DFT results

VTaCP (space group P-6m2) was studied in r²SCAN, where its unit cell volume equals 61.57 Å³, its number of atoms in the cell equals 4 and its volume per atom equals 15.39 Å³.

Within HSEsol, PdAgRbCl₆ (space group R3) is found to have a unit cell volume (hexagonal axes, 27 atoms) of 697.4 Å³.

Within GGA-PBEsol, AgFe (space group Cmmm) is found to have a unit cell volume of 57.13 Å³ and a number of atoms in the cell of 4.

YNa₂KBr₆ (space group R3) was studied in GGA-PBEsol, where its unit cell volume (hexagonal axes, 30 atoms) equals 974.4 Å³ and its volume per atom equals 32.48 Å³.

Cu2MnSn3S8 (space group R-3m) was studied in r²SCAN, where its unit cell volume (hexagonal axes, Z = 3) equals 852.2 Å³ and its volume per atom equals 20.29 Å³.

Within CHGNet 0.3.0 (machine-learned potential), wurtzite ZnS is found to have a unit cell volume of 81.13 Å³ and a number of atoms in the cell of 4.

Within GGA-PBEsol, Al₃Cu₂ (space group Immm) is found to have a unit cell volume (10 atoms) of 138.2 Å³.

Within HSEsol, Sn₈Mg₈Sb₁₅As (space group C2) is found to have a unit cell volume of 2129 Å³ and a number of formula units Z of 2.